DFT results

Compound & Space group & System & Functional & Remark & Result & measured \\
\hline
MnRuAl & P4/nmm, No. 129 & - & GGA-PBEsol & - & density of states N(E) averaged over approximately E$_F$ ± 0.2 eV 1.063 states/eV per atom; Voigt–Reuss–Hill shear modulus 131.4 GPa; E$_{Hill}$ 332.9 GPa; C$_{11}$ 385.7 GPa; C$_{12}$ 142.5 GPa; C$_{13}$ 197.0 GPa & - \\
In3GaP4 & P-43m & P vacancy & DD-RSH-CAM & further charges may be stable & (3+/1+) CTL above the VBM 0.16 eV; (3+/1+) CTL below the CBM 1.46 eV; (1+/1-) CTL above the VBM 1.18 eV; (1+/1-) CTL below the CBM 0.44 eV & - \\
cubic Ag(111)/tetragonal KAgO(110) stack, fit 2 & - & - & r²SCAN+rVV10 with HSE06 band edges & this method failed a lab check: a barrier's change between two metals on one substrate & Schottky barrier to the conduction band 1.16 eV; Schottky barrier to the valence band 1.80 eV & - \\
LaAg8Al4 & I4/mmm & (100) surface, ending in Ag over Ag and 4 Al and, on the other side, ending in LaAg4 over Ag & r²SCAN & - & mean surface energy γ 1.09 J/m^2; tensile surface stress averaged over both faces and all in-plane directions 1.0 N/m & - \\
dihafnium nitride (Hf$_2$N) & R$\bar{3}$m, No. 166 & - & PET-OMAD-S (machine-learned potential) & without LO-TO splitting & highest optical phonon frequency at Γ 549 cm-1 & - \\
PtSe$_2$F & P$\bar{1}$, No. 2 & - & r²SCAN+rVV10 & - & electric field gradient V$_{zz}$ at F 22.3 ×10²¹ V/m²; asymmetry parameter η of the F EFG tensor 0.05 & - \\
Na$_3$BSe$_3$ & P6$_3$/m, No. 176 & - & HSE & - & maximum phonon frequency ω$_{max}$ at Γ (HSE06, no NAC) 718 cm-1; HSE06 integrated intensity of the strongest infrared band 983 km/mol per formula unit; volume-normalised total infrared band strength at the HSE06 level 9.04 km/mol per Å³; HSE06-calculated ratio of the strongest infrared line's strength to the summed strength of all lines 59 %; strongest IR-active phonon frequency from the HSE06 hybrid functional 718 cm-1 & - \\
In2TeS2 & I41md & - & HSEsol & - & volume per atom 31.1 Å^3/atom & - \\
inverse spinel magnesium aluminate & P4$_1$22, No. 91 & - & r²SCAN & - & density 3.64 g/cm³; decomposition energy (negative if stable) 20 meV/atom; E$_{coh}$ 6.13 eV per atom & MgAl2O4 (Fd-3m): cohesive energy 6.101 eV per atom; MgAl2O4 (spinel, Fd-3m): density 3.58 g/cm³ (transparent ceramic) \\
C$_{14}$H$_{34}$CuN$_4$O$_{18}$S$_2$ & P$\bar{1}$, No. 2 & - & r²SCAN+rVV10 shifted to the HSE06 gap & - & index of refraction at 16° to the a-axis for a wavelength of 589 nm 1.48; 589 nm refractive index for polarization 17° off the c-axis 1.64; refractive index at 589 nm in a direction 27° from the b axis 1.71 & - \\
BaCu$_2$(AsO$_4$)$_2$ & P2$_1$/c, No. 14 & - & r²SCAN & - & elastic shear modulus 23.3 GPa; Young's modulus (Y) 61.7 GPa; Poisson ratio 0.33; density 4.95 g/cm³; B 51.5 GPa; Ranganathan–Ostoja-Starzewski anisotropy index 5.4 & - \\
Bi2WO6 & P42/mnm & holes & HSE06+SOC & - & maximum PF/τ at 300 K 13 ×10¹⁰ W/(m K² s); maximum PF/τ at 600 K 37 ×10¹⁰ W/(m K² s); maximum PF/τ at 900 K 60 ×10¹⁰ W/(m K² s) & - \\
Ir2Cu & P2/m & - & GGA-PBEsol & - & density 18.51 g/cm³; mean NN distance 2.593 Å; lattice parameter along the a axis 4.625 Å; b-axis lattice constant 2.677 Å; unit cell dimension c 6.492 Å; ∠(a, c) of the conventional cell 90.14 degrees & - \\
NbAl2Mn3 & P4/mmm & - & HSE & - & density of states N(E) averaged over approximately E$_F$ ± 0.2 eV 0.269 states/eV per atom; spin polarisation of the electronic states near the Fermi level -17.82 %; Voigt–Reuss–Hill shear modulus 66.85 GPa; E$_{Hill}$ 160.3 GPa; C$_{11}$ 143.8 GPa; C$_{12}$ 68.43 GPa & - \\
ordered Sc$_{0.6}$Ga$_{0.2}$Al$_{0.2}$N & R3m, No. 160 & uniaxial [0001] strain of -1.5% & GGA-PBEsol & - & lowest q = 0 optical phonon frequency ν$_{opt}$ (minus sign if imaginary) 63.55 cm-1; orientationally averaged electronic relative permittivity ε$_r$,∞ 6.434; directionally averaged long-wavelength refractive index 2.536; optical anisotropy Δn (n$_e$ − n$_o$) -0.053 & - \\
LiBrO$_4$·H$_2$O & C2/c, No. 15 & - & r²SCAN & - & b-axis hole mass m$_h$,b 3.0 m_0 & - \\